Task: estimate the r2SCAN result for PtGaSi (space group Cmce).
Answer: shear modulus G 59 GPa and Young's modulus 157 GPa

Q: What does r²SCAN+rVV10 give for Tl2BeBr4 (space group P21/m)?
A: The shear modulus G is 7.3 GPa, the Young's modulus is 19.3 GPa, the Poisson coefficient is 0.33, the ρ_calc is 5.89 g/cc, the bulk modulus under hydrostatic loading is 18.3 GPa and the universal anisotropy factor A_U is 2.6.